DFT results

| Compound | Theory | Remark | log10 of the doping limit in cm⁻³ |
|---|---|---|---|
| Si, doped with 10^19.55 cm⁻³ Ga, grown at 575 °C | Our DFT code (r2SCAN) | in holes, at the solubility limit | 19.31 |
| GaP:Zn (N_Zn = 10^17.24 cm⁻³, T$_{growth}$ = 650 °C, anion share = 0.5) | HSE (33% exact exchange) defect energies in mass action | in holes, at the solubility limit | 18.32 |
| ZnTe doped with phosphorus (10^18.9 cm⁻³) and sulfur (10^17.5 cm⁻³) at a growth temperature of 900 °C and an anion share of 0.2 | VASP (PBEsol with hybrid band edges) | in holes, at the solubility limit | 19.17 |
| GaAs, doped with 10^19 cm⁻³ Mg and 10^17.5 cm⁻³ O, grown at 550 °C with anion share 0.5 | VASP (PBEsol) | in holes, at the solubility limit | 16.28 |
| 4H-SiC, doped with 10^18.25 cm⁻³ Al, grown at 1300 °C with anion share 1 and 10^−1 bar of hydrogen, annealed at 1200 °C | HSE06 defect energies in mass action | hydrogen from H2 or its compound with the anion, whichever gives it the lower chemical potential; in holes, at the solubility limit | 17.67 |
| BP:Be (N_Be = 10^19.6 cm⁻³, T$_{growth}$ = 1100 °C, anion share = 0.5) | Our DFT code (r2SCAN) | in holes, at the solubility limit | 19.13 |
| GaSb, doped with 10^19.35 cm⁻³ Zn, grown at 690 °C with anion share 0.72 and 10^−2 bar of hydrogen, annealed at 450 °C | HSE (33% exact exchange) defect energies in mass action | in holes, at the solubility limit | 20.53 |
| germanium containing 10^20.17 gallium atoms per cm³ and grown at 900 °C | VASP (PBEsol with hybrid band edges) | in holes, at the solubility limit | 20.67 |
| Cu$_{2}$O grown in a hydrogen ambient (10^0 bar, 860 °C, anion share 1) with Sr at a doping level of 10^15 cm⁻³ and given a post-growth anneal at 500 °C | Our DFT code (r2SCAN) | hydrogen from H2 or its compound with the anion, whichever gives it the lower chemical potential; in holes, at the solubility limit | 20.23 |
| GaAs:Be (N_Be = 10^20 cm⁻³, T$_{growth}$ = 400 °C, anion share = 0.65) | VASP (PBEsol with hybrid band edges) | in holes, at the solubility limit | 19.23 |
| GaSb with 40% AlSb, doped with 10^17.3 cm⁻³ Be, grown at 400 °C with anion share 0.65 and 10^−3 bar of hydrogen, annealed at 350 °C | HSE (33% exact exchange) defect energies in mass action | in holes, at the solubility limit | 18.88 |
| BAs grown in a hydrogen ambient (10^−1 bar, 850 °C, anion share 0.5) with Be at a doping level of 10^19.6 cm⁻³ and given a post-growth anneal at 700 °C | HSE (25% exact exchange, 33% in cubic BN) defect energies in mass action | in holes, at the solubility limit | 18.89 |